Calculated properties

TaV$_{2}$Co$_{5}$ (space group I4/mmm) | r²SCAN with spin–orbit coupling | dimensionless magnetic hardness (κ): 0.76 | theoretical (BH)_max: 183 kJ/m³ | spin magnetisation: 0.96 T